Calculated properties

Calculations on CoNi2Cu3Al6 (Pm) (+4.5% biaxial strain in the (001) plane) with DFT (PBEsol) yield a longest Ni–X distance (X = first-shell neighbor) of 2.590 angstrom and a strain perpendicular to the (001) plane of -3.838 %.